## defect chalcopyrite HgGa2Se4
DFT-PBEsol results
unit cell volume: 354.7 Å³
number of formula units Z: 2
volume per atom: 25.34 Å³

## Mo2AuSe4 [Fd-3m]
DFT-PBEsol results
remark: not the ground state
cell volume V: 1212 Å³
number of atoms in the cell: 56

## ZnGeN2 [R3m]
DFT-PBEsol results
cell volume V (hexagonal axes, 12 atoms): 138.0 Å³
volume per atom: 11.50 Å³

## MoB2O6 [C2]
DFT-HSE06 results
unit cell volume (18 atoms): 252.4 Å³